Calculated properties

| compound | space group | case | theory | minimum over directions of the phonon-limited resistivity ρ at 300 K (r2SCAN, with SOC correction if any) [μΩ-cm] | ratio of worst-direction to best-direction resistivity in r2SCAN, after any SOC correction | phonon-limited resistivity at 77 K from the Ziman formula (r2SCAN, including any spin-orbit correction) [μΩ-cm] | temperature coefficient of the phonon-limited resistivity at 300 K (r2SCAN, with any spin-orbit correction) [% per K] | r2SCAN Drude scattering time τ of electrons at 300 K, including any SOC correction [fs] | Drude plasma energy at the r2SCAN level, with any correction for the spin-orbit interaction [eV] |
|---|---|---|---|---|---|---|---|---|---|
| Ti2VC3 | No. 164 | spin-orbit: if heavy | r²SCAN | 28.73 | 1.21 | 2.18 | 0.475 | 8.6 | 4.17 |